We ran PBEsol with spin–orbit coupling on maslovite (BiPtTe) and found that its temperature coefficient of resistivity at 300 K is 0.34 % per K, its specific electrical resistance at 77 K is 10 μΩ-cm, its resistivity of a 8 nm nanowire along the most favorable of the three axes at 300 K is 80 μΩ-cm, its electronic mean free path λ at T = 300 K weighted by contribution to the current is 4.9 nm, its Drude lifetime τ_D at T = 300 K is 7.6 fs and its κ_el at 300 K from the Wiedemann–Franz relation is 15 W/(m K).

When hexagonal ordered Sc1.5In0.5N in P63/mmc, #194 is calculated with DFT (r2SCAN), the temperature coefficient of resistivity at 300 K is 0.41 % per K, the specific electrical resistance at 77 K is 2.3 μΩ-cm, the resistivity of a 8 nm nanowire along the most favorable of the three axes at 300 K is 22 μΩ-cm, the electronic mean free path λ at T = 300 K weighted by contribution to the current is 9.6 nm, the Drude lifetime τ_D at T = 300 K is 16 fs and the κ_el at 300 K from the Wiedemann–Franz relation is 41 W/(m K).

We ran PBEsol with spin–orbit coupling on tetragonal Ta2Ge in I4/mcm, #140 and found that its temperature coefficient of resistivity at 300 K is 0.35 % per K, its specific electrical resistance at 77 K is 15 μΩ-cm, its resistivity of a 8 nm nanowire along the most favorable of the three axes at 300 K is 82 μΩ-cm, its electronic mean free path λ at T = 300 K weighted by contribution to the current is 3.5 nm, its Drude lifetime τ_D at T = 300 K is 9.1 fs and its κ_el at 300 K from the Wiedemann–Franz relation is 9.1 W/(m K).

We ran DFT-PBEsol on orthorhombic YVB4 in Pbam, #55 and found that its temperature coefficient of resistivity at 300 K is 0.50 % per K, its specific electrical resistance at 77 K is 2.1 μΩ-cm, its resistivity of a 8 nm nanowire along the most favorable of the three axes at 300 K is 58 μΩ-cm, its electronic mean free path λ at T = 300 K weighted by contribution to the current is 12 nm, its Drude lifetime τ_D at T = 300 K is 39 fs and its κ_el at 300 K from the Wiedemann–Franz relation is 18 W/(m K).

We ran PBEsol with spin–orbit coupling on orthorhombic CaAuIn2 in Cmcm, #63 and found that its temperature coefficient of resistivity at 300 K is 0.35 % per K, its specific electrical resistance at 77 K is 3.3 μΩ-cm, its resistivity of a 8 nm nanowire along the most favorable of the three axes at 300 K is 34 μΩ-cm, its electronic mean free path λ at T = 300 K weighted by contribution to the current is 13 nm, its Drude lifetime τ_D at T = 300 K is 16 fs and its κ_el at 300 K from the Wiedemann–Franz relation is 44 W/(m K).

We ran DFT (r2SCAN) on Y3Ag4Ge4 in Immm and found that its temperature coefficient of resistivity at 300 K is 0.35 % per K, its specific electrical resistance at 77 K is 6.3 μΩ-cm, its resistivity of a 8 nm nanowire along the most favorable of the three axes at 300 K is 40 μΩ-cm, its electronic mean free path λ at T = 300 K weighted by contribution to the current is 11 nm, its Drude lifetime τ_D at T = 300 K is 16 fs and its κ_el at 300 K from the Wiedemann–Franz relation is 22 W/(m K).

When Nb4InAlC2 in P-6m2 is calculated with DFT (r2SCAN), the temperature coefficient of resistivity at 300 K is 0.41 % per K, the specific electrical resistance at 77 K is 2.5 μΩ-cm, the resistivity of a 8 nm nanowire along the most favorable of the three axes at 300 K is 27 μΩ-cm, the electronic mean free path λ at T = 300 K weighted by contribution to the current is 6.6 nm, the Drude lifetime τ_D at T = 300 K is 11 fs and the κ_el at 300 K from the Wiedemann–Franz relation is 31 W/(m K).

We ran PBEsol with spin–orbit coupling on cubic Pt6CuGa in Fm-3m, #225 and found that its temperature coefficient of resistivity at 300 K is 0.35 % per K, its specific electrical resistance at 77 K is 7.6 μΩ-cm, its resistivity of a 8 nm nanowire along the most favorable of the three axes at 300 K is 51 μΩ-cm, its electronic mean free path λ at T = 300 K weighted by contribution to the current is 2.9 nm, its Drude lifetime τ_D at T = 300 K is 7.5 fs and its κ_el at 300 K from the Wiedemann–Franz relation is 19 W/(m K).

We ran PBEsol with spin–orbit coupling on tetragonal BaPtSi3 in I4mm, #107 and found that its temperature coefficient of resistivity at 300 K is 0.39 % per K, its specific electrical resistance at 77 K is 2.9 μΩ-cm, its resistivity of a 8 nm nanowire along the most favorable of the three axes at 300 K is 40 μΩ-cm, its electronic mean free path λ at T = 300 K weighted by contribution to the current is 7.4 nm, its Drude lifetime τ_D at T = 300 K is 10 fs and its κ_el at 300 K from the Wiedemann–Franz relation is 29 W/(m K).

When tetragonal Nb2AuSn in I4/mmm, #139 is calculated with PBEsol with spin–orbit coupling, the temperature coefficient of resistivity at 300 K is 0.36 % per K, the specific electrical resistance at 77 K is 2.3 μΩ-cm, the resistivity of a 8 nm nanowire along the most favorable of the three axes at 300 K is 31 μΩ-cm, the electronic mean free path λ at T = 300 K weighted by contribution to the current is 13 nm, the Drude lifetime τ_D at T = 300 K is 17 fs and the κ_el at 300 K from the Wiedemann–Franz relation is 51 W/(m K).

When tetragonal Mo2Si in I4/mcm, #140 is calculated with DFT (r2SCAN), the temperature coefficient of resistivity at 300 K is 0.38 % per K, the specific electrical resistance at 77 K is 4.5 μΩ-cm, the resistivity of a 8 nm nanowire along the most favorable of the three axes at 300 K is 27 μΩ-cm, the electronic mean free path λ at T = 300 K weighted by contribution to the current is 3.1 nm, the Drude lifetime τ_D at T = 300 K is 6.0 fs and the κ_el at 300 K from the Wiedemann–Franz relation is 21 W/(m K).

When CaHgSn in P63mc is calculated with DFT (r2SCAN), the temperature coefficient of resistivity at 300 K is 0.35 % per K, the specific electrical resistance at 77 K is 14 μΩ-cm, the resistivity of a 8 nm nanowire along the most favorable of the three axes at 300 K is 150 μΩ-cm, the electronic mean free path λ at T = 300 K weighted by contribution to the current is 23 nm, the Drude lifetime τ_D at T = 300 K is 29 fs and the κ_el at 300 K from the Wiedemann–Franz relation is 11 W/(m K).